Computed values

CV₂ (space group P3̄1m) | r2SCAN meta-GGA | width of the energy window where the principal components of Re ε differ in sign: 0.00 eV | C*ab: 3 | L*: 80 | colour coordinate a*: 1 | b*: 3 | minimum principal-axis plasma energy ħω_p,min: 2.66 eV